Computed values

Calculations on a Bi-on-Mg antisite defect (Bi<sub>Mg</sub>) in bismuth magnesium oxide Bi<sub>2</sub>MgO<sub>4</sub> in C2/m, monoclinic with r²SCAN with HSE06 band edges (remark: further charges may be stable) yield an E<sub>ZPL</sub> (electron capture, initial charge +3) of 1.80 eV, a Franck–Condon shift for electron capture at charge +3 of 1.07 eV, a mean phonon energy E<sub>ph</sub> for capture of an electron by the +3 charge state of 67 meV and a Huang–Rhys factor (lower bound) for electron capture in the +3 charge state of 16.1.
With r²SCAN with HSE06 band edges, we obtain for N on the O site (N<sub>O</sub>) in barium scandium aluminum oxide Ba<sub>6</sub>Sc<sub>2</sub>Al<sub>4</sub>O<sub>15</sub> in P2/c, monoclinic (site 2e at 0 0.72 0.25) (remark: further charges may be stable) an E<sub>ZPL</sub> (electron capture, initial charge 0) of 3.11 eV, a Franck–Condon shift for electron capture at charge 0 of 1.01 eV, a mean phonon energy E<sub>ph</sub> for capture of an electron by the 0 charge state of 63 meV, a Huang–Rhys factor (lower bound) for electron capture in the 0 charge state of 16.0, a classical nonradiative multiphonon (NMP) barrier for electron capture in charge state 0 of 1.10 eV and a PL peak position for radiative electron capture by the 0 charge state of 2.11 eV.